Computed values

Crystal, Space group, Theory, Result
PdCoY2Ge4, "Amm2, No. 38", r2SCAN meta-GGA, yttrium 4d occupation number per atom 2.1; Y 4d-band center vs. EF (occupied states) -2.64 eV; cobalt 3d occupation number per atom 8.0; Co 3d-band center vs. EF (occupied states) -1.73 eV; palladium 4d occupation number per atom 9.2; Pd 4d-band center vs. EF (occupied states) -4.21 eV
Sn2RhNi, "Pnnm, No. 58", r2SCAN meta-GGA, nickel 3d occupation number per atom 8.9; Ni 3d-band center vs. EF (occupied states) -1.77 eV; rhodium 4d occupation number per atom 8.5; Rh 4d-band center vs. EF (occupied states) -2.62 eV; tin 5s occupation number per atom 1.5; Sn 5s-band center vs. EF (occupied states) -7.48 eV
AlYSi, "P-6m2, No. 187", r2SCAN meta-GGA, yttrium 4d occupation number per atom 2.3; Y 4d-band center vs. EF (occupied states) -2.51 eV; aluminum 3p occupation number per atom 2.2; Al 3p-band center vs. EF (occupied states) -4.04 eV; silicon 3p occupation number per atom 3.1; Si 3p-band center vs. EF (occupied states) -3.70 eV
K2MnInBr6, P-1, r2SCAN+U+rVV10, potassium 3p occupation number per atom 6.0; occupied K 3p band center relative to the valence band maximum -13.49 eV; manganese 3d occupation number per atom 5.2; occupied Mn 3d band center relative to the valence band maximum -4.42 eV; indium 5s occupation number per atom 1.4; occupied In 5s band center relative to the valence band maximum -3.93 eV
ZrCu2Ba2S5, "C2/m, No. 12", r2SCAN meta-GGA, barium 5p occupation number per atom 6.0; occupied Ba 5p band center relative to the valence band maximum -13.06 eV; copper 3d occupation number per atom 9.7; occupied Cu 3d band center relative to the valence band maximum -2.24 eV; zirconium 4d occupation number per atom 2.7; sulfur 3p occupation number per atom 5.1
La6Rh3Sn, P21/m, r2SCAN meta-GGA, lanthanum 5d occupation number per atom 2.0; La 5d-band center vs. EF (occupied states) -1.92 eV; lanthanum 4f occupation number per atom 0.2; La 4f-band center vs. EF (occupied states) -1.99 eV; rhodium 4d occupation number per atom 8.3; Rh 4d-band center vs. EF (occupied states) -2.66 eV
Ag3Sr2Ba3, "Cmcm, No. 63", r2SCAN meta-GGA, barium 5p occupation number per atom 6.0; Ba 5p-band center vs. EF (occupied states) -14.63 eV; silver 4d occupation number per atom 9.9; Ag 4d-band center vs. EF (occupied states) -4.91 eV
MnAcBaO4, "I4mm, No. 107", r2SCAN+U, actinium 5f occupation number per atom 0.4; Ac 5f-band center vs. EF (occupied states) -3.45 eV; oxygen 2p occupation number per atom 5.0; O 2p-band center vs. EF (occupied states) -3.38 eV
ZrRhGa, Pnma, r2SCAN meta-GGA, zirconium 4d occupation number per atom 2.9; Zr 4d-band center vs. EF (occupied states) -2.25 eV; rhodium 4d occupation number per atom 8.3; Rh 4d-band center vs. EF (occupied states) -2.89 eV; gallium 4s occupation number per atom 1.1; Ga 4s-band center vs. EF (occupied states) -7.11 eV
Ca2Rh3CuGe4, P-4m2, r2SCAN meta-GGA, rhodium 4d occupation number per atom 8.5; Rh 4d-band center vs. EF (occupied states) -2.82 eV; copper 3d occupation number per atom 9.7; Cu 3d-band center vs. EF (occupied states) -3.48 eV; germanium 4s occupation number per atom 1.5; Ge 4s-band center vs. EF (occupied states) -9.17 eV
ordered Zr0.25Ti0.75Sb0.5As0.5, "P3m1, No. 156", r2SCAN meta-GGA, zirconium 4d occupation number per atom 3.2; Zr 4d-band center vs. EF (occupied states) -2.70 eV; titanium 3d occupation number per atom 3.0; Ti 3d-band center vs. EF (occupied states) -2.17 eV; antimony 5s occupation number per atom 1.6; Sb 5s-band center vs. EF (occupied states) -9.78 eV
PtHoF7, "P2_1/c, No. 14", r2SCAN meta-GGA, holmium 5d occupation number per atom 0.9; occupied Ho 5d band center relative to the valence band maximum -4.05 eV; platinum 5d occupation number per atom 7.3; occupied Pt 5d band center relative to the valence band maximum -3.23 eV; fluorine 2p occupation number per atom 5.5; occupied F 2p band center relative to the valence band maximum -3.38 eV